Computed values

Formula & Symmetry & Case & Theory & Remark & Result \\
\hline
Mg3NBi & Pm-3m & - & vdW-DF-cx & - & computed Eg 0.8 eV \\
Ba₂Pd₂Ga & Fdd2 & - & DFT (r2SCAN) & - & CIE 1976 lightness 74; CIELAB a* (+ red, − green) 4; CIELAB b* 5; C*ab 7 \\
KNa₂AcBr₆ & R3 & - & r2SCAN+rVV10 & - & computed lowest direct energy gap with spin–orbit effects 4.96 eV \\
PbLaKSeTe₂ & Cmcm & same cell size and shape as PbLaAgSeTe₂ & hybrid DFT (HSE06) & - & computed minimum direct band gap 1.583 eV \\
orthorhombic potassium metaniobate & - & Ge replacing Nb, substituted fraction x = 1/8 & LC-ωPBE & - & maximum spin magnetic moment on a single atom 0.325 μB \\
YPd₅Al₂ & I4/mmm & (101) slab, terminated by a half-occupied layer of Pd, with Pd and Al beneath & DFT (r2SCAN) & - & Δz of surface Pd (positive away from the slab center) -0.18 Å \\
AuAlS₂ & C2/c & (001) slab, 5.8 Å thick & rev-vdW-DF2 & - & computed Eg 2.1 eV \\
Sr₃CuAg₂As₃ & R32 & biaxially strained by -3% in the (10-10) plane, cell otherwise fixed & DFT (r2SCAN) & - & mean NN distance 2.687 Å; minimum first-shell coordination distance d_min of As 2.359 Å; longest As bond length in the first coordination shell 2.576 Å \\
X2-yttrium monosilicate & - & Cl replacing O, Wyckoff site 8f, x = 0.09, y = 0.5, z = 0.14, optimal growth conditions for forming this defect & r2SCAN with HSE06 band edges & - & midgap formation energy 1.73 eV \\
In₂Ga₃O₇ & P6₃/mmc & - & DFT (r2SCAN) & - & net magnetic moment μ 0.0 μB/atom \\
EuAl2 & Fd-3m & (111) surface, ending in Al over Eu and, on the other side, ending in Eu over 3 Al & DFT (r2SCAN) & - & average surface energy 1.12 J m-2; average of the principal surface stresses (mean of both faces, tension positive) 1.2 N/m \\
lithium aluminum disulfide (LiAlS₂) & P-3m1 & - & DFT (r2SCAN) & - & enthalpy of formation -1.4 eV/atom \\
Si₂Ge₃C & Imm2 & - & hybrid DFT (HSE06) & - & mean atomic volume 18 Å3/atom \\
Heusler Pd₂MnAl & Fm-3m & - & DFT (r2SCAN) & - & absorptive part of the interband relative permittivity at 3 eV 7.2; absorptive part of the interband relative permittivity at 5 eV 9.0 \\
AuSeO₃ & P-1 & - & r2SCAN+rVV10 & - & maximum over directions of the lattice thermal conductivity (LTC) at 300 K using r²SCAN with a dispersion correction 5.3 W/(m K) \\
Sc₈CAs₃Se₄ & R-3m & - & DFT (r2SCAN) & - & electric field gradient Vzz at C 0.15 ×10²¹ V/m²; η of the EFG at C 0.00; electric field gradient Vzz at As -0.79 ×10²¹ V/m²; η of the EFG at As 0.09; As quadrupolar coupling constant CQ (absolute value) 5.95 MHz; highest nuclear quadrupole resonance frequency of arsenic 2.98 MHz \\
VMnCoIr & Pmmm & - & DFT (r2SCAN) & - & electronic density of states N(EF) with SO coupling 0.49 per eV per atom; cohesion energy calculated with SO coupling 5.05 eV/atom \\
TlIn2UI6 & R3 & - & hybrid DFT (HSE06) & - & computed direct band gap 2.81 eV \\
Y3Os8B6 & Fmmm & - & DFT (r2SCAN) & - & hyperbolic bandwidth 0.00 eV; mean imaginary part of the interband dielectric function from 800 to 2500 nm 46 \\
SiO₂-Al₂O₃-MgO glass (27.2 mol% MgO and 18.3 mol% Al₂O₃, balance SiO₂) & - & - & r2SCAN+rVV10 & a learned potential made the glass; this method failed its lab check; its conductivities tend to be low & thermal conductivity (Allen-Feldman, 600 K) 1.27 W/(m K) \\
NiIrB & Fdd2 & - & r2SCAN + spin-orbit coupling & - & MAE per unit volume 0.17 MJ/m³; magnetocrystalline anisotropy energy 0.035 meV per magnetic atom; spin magnetisation 0.13 T \\
LaIrO₃ & Pnma & - & hybrid DFT (HSE06) & - & computed direct band gap 2.30 eV \\
K₂CaZn₂Te₄ & C2/m & - & DFT (PBEsol) & doubtful & one-third of the trace of the high-frequency dielectric tensor 6.314; n∞ (orientational average) 2.513 \\
BaMg₂Ga₂N₄ & Cm & - & DFT (r2SCAN) & - & occupation n_5p per Ba atom 5.9; occupied Ba 5p band centre relative to the VBM -11.85 eV; occupation n_4s per Ga atom 0.8; occupied Ga 4s band centre relative to the VBM -7.56 eV; occupation n_4p per Ga atom 1.1; occupied Ga 4p band centre relative to the VBM -3.05 eV \\
Cu₂InAlSe₂S₂ & C2 & conduction electrons & r2SCAN + spin-orbit coupling & The undoped crystal's own electrons and holes change the coefficient by 10 μV/K or more up to 10¹⁸ per cm³ at 900 K, and the second set's often at heavier doping and lower temperature too. Those values hang on the gap, and on giving electrons and holes the same relaxation time. r2SCAN usually makes a gap too narrow. HSE06 gives these bands a gap of 1.71 eV & maximum PF/τ at 900 K with a Seebeck coefficient of at least 100 μV/K in magnitude 7.5 ×10¹⁰ W/(m K² s) \\
ZrTaSi & I4/mmm & (001) slab, 21.9 Å thick & r2SCAN+SOC & - & work function 3.1 eV \\
orthorhombic Ca₂Si(001) covered by hexagonal Mg(10-11) & - & - & r2SCAN+rVV10 & this method failed a lab check: work of separation & work of separation 1.08 J m-2 \\
Ca2(CO3)F2 & Pbcn & holes & HSE06 + spin-orbit coupling & The holes are so heavy that they may hop rather than move in bands, which the calculation assumes & maximum S²σ/τ at 300 K 3.5 ×10¹⁰ W/(m K² s); maximum S²σ/τ at 600 K 2.4 ×10¹⁰ W/(m K² s); maximum S²σ/τ at 900 K 1.8 ×10¹⁰ W/(m K² s) \\
orthorhombic RuSb₂(101) covered by rock-salt CdO(100) & - & - & r2SCAN+rVV10 & - & work of separation 1.28 J m-2; shortest distance across the interface 2.15 Å; interface dipole potential -0.53 eV \\
LaAc₅P₆ & C2/m & - & r2SCAN+rVV10 & - & average Bader charge of La 1.75 e; average Bader charge of Ac 1.87 e; average Bader charge of P -1.85 e \\
Cd2Zn2TeSe3 & C2 & - & r2SCAN+rVV10 and r2SCAN & - & conduction-band Fröhlich electron–phonon coupling constant 0.346; electron polaron binding energy Ep 9.1 meV; electron polaron effective mass 0.11 m₀; Fröhlich polaron coupling constant for holes 0.740; binding energy of the hole polaron 19 meV; average LO phonon energy 26 meV \\
Nb₃MoS₈ & R3m & biaxially strained by +3% in the (0001) plane & rVV10 & - & lowest zone-centre optic mode frequency (negative when imaginary) 91.04 cm^-1 \\